[GW (G0W0@r2SCAN)] tetragonal ordered Ba0.875Sr0.125TiO3 (space group I4mm, tetragonal): QP renormalization factor Z_VBM = 0.73, quasiparticle renormalization factor Z at the CBM = 0.75, calculated band gap with SOC = 3.54 eV
[GW (G0W0@HSE06)] tetragonal SnBeCu2Te4 (space group I-4, tetragonal): QP renormalization factor Z_VBM = 0.77, quasiparticle renormalization factor Z at the CBM = 0.79